crystal	space group	case	functional	remark	result	measured
rutile RuO2(110)/CsCl-type NdHg(110) stack, lattice match 2	-	-	r2SCAN+rVV10	-	work of separation 3.59 J/m²; shortest distance across 2.22 Å; contact potential 2.04 eV	-
SrCaMnGaO5	C2	-	hybrid DFT (HSE06)	-	electronic permittivity 3.93; refractive index 1.98; birefringence 0.102; reflectance below the gap 0.109; electronic polarisability 13.6 Å³ per formula unit	-
BiFeSc2O6	R3	-	r2SCAN+U	-	sizes of spin moments (with spin-orbit coupling, Fe) 4.00 μB	-
Rb2Co2PtS4	Fmmm	-	DFT (r2SCAN)	-	distance to the next valence band of its spin 0.02 eV	-
ThSbSe	P4/nmm	121Sb Mössbauer spectrum	r2SCAN+rVV10	-	isomer shift against InSb (Sb) -0.52 mm/s; quadrupole coupling (Sb) 11.81 mm/s; field gradient Vzz (Sb) -26.9 ×10²¹ V/m²; field gradient's asymmetry (Sb) 0.00	-
Mg-doped Cu	-	-	DFT (r2SCAN)	-	slope of the stacking-fault energy -2.523 mJ/m² per at.%; stacking-fault energy of the pure metal 51.074 mJ/m²; volume added per dissolved atom 5.379 Å³	-
Pd8AuIn2	C2/m	-	DFT (r2SCAN)	-	density of states within about 0.4 eV of the Fermi level 0.567 states/eV per atom	-
Pd2SnGe	Pmc2_1	-	hybrid DFT (HSE06)	-	theoretical band gap 0.00 eV	-
K3Bi2ScTe6	C2/m	-	r2SCAN shifted to the HSE06 gap+SOC	-	refractive index at long wavelengths 3.27; electronic permittivity 10.7; refractive index at 589 nm 3.46; birefringence at long wavelengths 0.615; birefringence at 589 nm 0.355; onset of direct absorption at 1 per μm 1.70 eV	-
LaCu2GaSn	P4/nmm	-	DFT (r2SCAN)	-	theoretical band gap with spin-orbit coupling 0.00 eV	-
Ba4SrO5	I4/m	p-type carriers	HSE06+SOC	-	Seebeck coefficient at 300 K (doping 1e+18 per cm³) 609 μV/K; Seebeck coefficient at 300 K (doping 1e+19 per cm³) 412 μV/K; Seebeck coefficient at 300 K (doping 1e+20 per cm³) 226 μV/K; Seebeck coefficient at 300 K (doping 1e+21 per cm³) 97 μV/K	-
SrMnRuP2	I-4m2	-	DFT (r2SCAN)	-	formation energy -0.92 eV per atom	-
Y4GaSnN	Cmcm	-	DFT (r2SCAN)	-	volume 24.3 Å³ per atom	-
MoAl5	P321	-	DFT (r2SCAN)	-	shear modulus 101 GPa; Young's modulus 242 GPa; Poisson ratio 0.20; density 4.22 g/cm³; hydrostatic bulk modulus 132 GPa; universal anisotropy index 0.05	MoAl5 (phase not stated): density 3.981 g/cm³ (X-ray)
GdY3V4O16	C222	T = 300 K	DFT (r2SCAN)	-	lattice thermal conductivity (a) 7.9 W/(m K); lattice thermal conductivity (b) 6.0 W/(m K); lattice thermal conductivity (c) 6.0 W/(m K)	-
BaN6	P2_1/m	-	optB88-vdW	doubtful: it includes the strain energy of another functional's geometry	formation energy -0.28 eV per atom	formation enthalpy -22.3 kJ/mol (298.15 K)
MgHgZn2Te4	I-4	-	PET-OMat-S (machine-learned potential)	-	volume 32.5 Å³ per atom	-
Zr0.486Ce0.514O2	Fm-3m	random alloy	DFT (r2SCAN)	-	formation energy -3.67 eV per atom	-
Sc3InP	Pm-3m	-	DFT (r2SCAN)	-	interband ε2 (3 eV) 15; interband ε2 (5 eV) 6.8	-
Sc2CoCuGa4	Amm2	-	DFT (r2SCAN)	-	quadrupole coupling size (Cu) 15.7 MHz; highest NQR line (Cu) 8.03 MHz	-
SrZn	R-3m	-	r2SCAN+rVV10	-	shear modulus 8.4 GPa; Young's modulus 22.3 GPa; Poisson ratio 0.33; density 3.75 g/cm³; hydrostatic bulk modulus 19.7 GPa; universal anisotropy index 1.4	-
MgAuZn	Cmcm	-	DFT (r2SCAN)	-	volume 17.5 Å³ per atom	-
Li4SnSiS6	P1	-	hybrid DFT (HSE06)	-	density 2.442 g/cm³; mean distance to the nearest neighbour 2.260 Å; lattice constant a 6.487 Å; lattice constant b 6.681 Å; lattice constant c 6.837 Å; mean distance from Si to its 4 nearest neighbours 2.138 Å	-
CaLaFeCrO6	Pc	-	r2SCAN+U	-	Curie Weiss temperature -87 K	-